Simulation summary

Task: estimate the r²SCAN result for SrRu4Ge6 (I-42m).
Answer: average Bader volume of Sr 17.1 Å³, average Bader volume of Ru 17.8 Å³ and average Bader volume of Ge 18.0 Å³

Task: estimate the r²SCAN result for Y$_{8}$Te (P$\bar{6}$2m, no. 189).
Answer: ρ × λ (worst axis) 73.3 ×10⁻¹⁶ Ω m²

Task: estimate the PBEsol result for SrCa2Se3 (P-3m1).
Answer: harmonic mean of the directional hole effective masses 0.382 mₑ, G$_{VRH}$ 32.38 GPa, aggregate Young's modulus Y (VRH) 79.80 GPa, elastic tensor component C$_{11}$ 89.89 GPa and elastic tensor component C$_{12}$ 25.61 GPa

Task: estimate the r²SCAN result for calcium hexafluoroplumbate (Fm$\bar{3}$m, no. 225).
Answer: mean atomic volume 20.0 Å3/atom

Q: What does PET-OMAD-S (machine-learned potential) give for Cd$_{3}$HgS$_{3}$Se (R3m, no. 160)?
A: The bulk modulus B is 57 GPa.

Task: estimate the HSE06 result for BiAuTe2 (R-3m).
Answer: theoretical bandgap 1.33 eV

Q: What does PBEsol give for Si$_{2}$Te$_{5}$ (C2/m, no. 12) (remark: doubtful: it relaxed to a cell whose proportions differ from the given one's by over 8%)?
A: The E$_{form}$ is 0.10 eV/atom.

Task: estimate the r²SCAN result for Cu$_{2}$Pd$_{9}$Zr (P4/mmm, no. 123).
Answer: average Bader volume of Zr 12.1 Å³, average Bader volume of Pd 15.9 Å³ and average Bader volume of Cu 11.5 Å³

Q: What does r²SCAN give for O$_{i}$ in Sc$_{2}$La$_{2}$O$_{5}$ (Imma, no. 74)?
A: The relaxation volume of one O interstitial is 5.5 Å³ and the difference in total cell magnetic moment (with minus without one interstitial O atom) is 0.00 Bohr magnetons.

Q: What does r2SCAN shifted to the HSE06 gap give for W$_{2}$CuSrO$_{8}$ (P$\bar{1}$, no. 2)?
A: The 589 nm refractive index for polarization 18° off the c-axis is 1.92, the real part of the refractive index at 589 nm with the electric field 18° off the a axis is 2.08 and the index of refraction at 589 nm for polarization perpendicular to the ac-plane is 2.15.

Task: estimate the r²SCAN result for La$_{Zr}$–P$_{Si}$ in zircon (ZrSiO$_{4}$).
Answer: metastable (0/-) defect level above the top of the valence band 5.26 eV and metastable (-/2-) defect level above the top of the valence band 4.70 eV

Q: What does r²SCAN give for PdHfSi (P$\bar{6}$m2, no. 187)?
A: The D$_{calc}$ is 10.67 g/cm^3, the mean NN distance is 2.598 Å, the a is 4.234 Å, the lattice constant c is 3.139 Å and the mean Hf-site bond distance (CN = 14) is 2.938 Å.

Q: What does HSE06 give for the (010) surface of ScBi2S4Cl (C2/m) (9.8 Å film)?
A: The surface electron affinity (EA) is 4.55 eV.

Task: estimate the r²SCAN result for KF$_{4}$ (P4/mbm, no. 127).
Answer: average Bader volume of K 20.9 Å³ and average Bader volume of F 14.5 Å³

Q: What does PBEsol give for a Bi$_{2}$ZnSc$_{6}$(10$\bar{1}$0) slab (P$\bar{6}$2m, no. 189) (film thickness 13.5 Å)?
A: The WF is 3.45 eV.

Task: estimate the r2SCAN+rVV10 result for TlAg2RhBr6 (R-3).
Answer: energy above the hull (EAH) 46 meV per atom, cohesive energy of the solid 2.89 eV/atom, D$_{calc}$ 5.84 g/cm^3 and heat of formation with spin-orbit effects included -0.529 eV/atom

Q: What does r²SCAN give for BaGeB$_{2}$Se$_{6}$ (P1, no. 1) (evaluated at temperature T = 600 K)?
A: The frequency at 50% cumulative lattice thermal conductivity for 100 nm grains is 38 cm⁻¹ and the frequency at 90% cumulative lattice thermal conductivity for 100 nm grains is 131 cm⁻¹.

Q: What does r²SCAN give for In$_{5}$PdCa$_{6}$ (Immm, no. 71)?
A: The minimum Ca–Pd interatomic distance is 3.12 Å and the minimum Ca–In interatomic distance is 3.22 Å.

Q: What does r2SCAN+rVV10 give for Rb2PaI2Br4 (I4/mmm)?
A: The E$_{form}$ is -1.73 eV/atom.

Q: What does r2SCAN+rVV10 give for Bi$_{4}$Te$_{3}$S$_{3}$ (R3m, no. 160)?
A: The one-dimensional r.m.s. amplitude of vibration of bismuth atoms at 0 K is 0.038 Å, the one-dimensional r.m.s. amplitude of vibration of tellurium atoms at 0 K is 0.040 Å and the one-dimensional r.m.s. amplitude of vibration of sulfur atoms at 0 K is 0.058 Å.

Q: What does r²SCAN give for In$_{3}$Pt$_{2}$Mg$_{4}$ (C2/m, no. 12)?
A: The single-crystal elastic constant C11 is 112 GPa, the single-crystal elastic constant C12 is 56.6 GPa, the single-crystal elastic constant C13 is 34.9 GPa, the single-crystal elastic constant C22 is 147 GPa, the single-crystal elastic constant C23 is 61.8 GPa and the single-crystal elastic constant C33 is 113 GPa.

Task: estimate the r²SCAN result for Be$_{3}$Cd$_{3}$S$_{2}$Se$_{4}$ (P3m1, no. 156).
Answer: E$_{form}$ -0.76 eV/atom

Task: estimate the r2SCAN+rVV10 result for Rb$_{3}$CmP$_{2}$S$_{8}$ (P2$_{1}$, no. 4).
Answer: E$_{VBM}$ − E$_{VBM}$(opposite spin) 0.09 eV and spin splitting between the conduction band edges 0.23 eV

Q: What does r2SCAN+rVV10 with HSE06 band edges give for a CaF$_{2}$ (111) [Fm$\bar{3}$m]/CdBr$_{2}$ (0001) [P6$_{3}$mc] [4H polytype] heterostructure?
A: The valence band offset (CaF$_{2}$ relative to CdBr$_{2}$) is -1.29 eV and the conduction band offset (CaF$_{2}$ relative to CdBr$_{2}$) is 4.31 eV.

Task: estimate the r2SCAN+rVV10 result for the (110) surface of In5AsP4 (Cmc21).
Answer: surface energy σ 0.74 J m-2

Task: estimate the r2SCAN+rVV10 result for SnEu$_{2}$LaN (P4/mmm, no. 123).
Answer: N 2p electron count per atom (filled states) 4.0 and nitrogen 2p band centre (filled states only, Fermi level at zero) -2.67 eV

Q: What does r2SCAN+rVV10 give for C$_{15}$H$_{12}$CrN$_{2}$O$_{2}$S$_{2}$ (P$\bar{1}$, no. 2)?
A: The C 2p electron count per atom (filled states) is 2.7, the occupied C 2p band center relative to the valence band maximum is -5.17 eV, the O 2p electron count per atom (filled states) is 4.5, the occupied O 2p band center relative to the valence band maximum is -6.11 eV, the S 3p electron count per atom (filled states) is 3.5 and the occupied S 3p band center relative to the valence band maximum is -4.70 eV.

Q: What does r²SCAN give for AlPtRhSc (F$\bar{4}$3m, no. 216)?
A: The minimum Rh–Al interatomic distance is 2.71 Å and the minimum Sc–Pt interatomic distance is 2.71 Å.

Q: What does PET-OMAD-S (machine-learned potential) give for Zr$_{4}$CN$_{3}$ (Cmmm, no. 65)?
A: The G$_{VRH}$ is 141.1 GPa, the aggregate Young's modulus Y (VRH) is 352.3 GPa, the ν$_{H}$ is 0.249, the longitudinal wave velocity of the polycrystalline aggregate is 7.636 km/s, the shear sound speed (polycrystalline) is 4.415 km/s and the Debye temperature (elastic) is 637.0 K.

Task: estimate the r²SCAN result for Zn$_{5}$CuSc$_{2}$ (Cmcm, no. 63).
Answer: R(450 nm) 39 %, R(550 nm) 58 %, R(633 nm) 67 % and R(650 nm) 69 %

Q: What does r²SCAN give for AlRbCsF$_{6}$ (P3m1, no. 156)?
A: The magnitude of the Rb quadrupole coupling constant is 4.57 MHz, the Rb NQR frequency ν$_{NQR}$ (highest line) is 2.28 MHz, the EFG V$_{zz}$ (Al) is 0.24 ×10²¹ V/m², the quadrupole asymmetry parameter for aluminum is 0.00, the magnitude of the Al quadrupole coupling constant is 0.841 MHz and the Al NQR frequency ν$_{NQR}$ (highest line) is 0.252 MHz.

Q: What does HSE06 give for ErHoCBr$_{2}$ (P3m1, no. 156) (remark: 4f levels left out)?
A: The theoretical bandgap is 1.51 eV.